crystal, symmetry, functional, result
alpha-RuP₄, "P2₁/c, #14", r2SCAN, unit cell volume (10 atoms) 155.0 Å³; volume per atom 15.50 Å³
Ag5In, C2/m, PBEsol, unit cell volume (12 atoms) 208.5 Å³
Sn₄Si, "R3̄m, #166", PET-OMat-S (machine-learned potential), unit cell volume (hexagonal axes) 996.2 Å³; number of formula units Z 6
zinc-blende ZnSe, F-43m, r2SCAN, unit cell volume (8 atoms) 182.1 Å³
Mg₃₂BC₁₅, "Im3̄m, #229", r2SCANh, unit cell volume 1285 Å³; number of formula units Z 2
InPO₄, "Pnma, #62", PBEsol, unit cell volume 299.3 Å³; number of atoms in the cell 24
Sr₇Sb₃O₂, "I4/mmm, #139", r2SCAN+rVV10, unit cell volume 687.8 Å³; number of atoms in the cell 24
YWB4, P6/mmm, SCAN, unit cell volume 59.78 Å³; number of atoms in the cell 6; volume per atom 9.963 Å³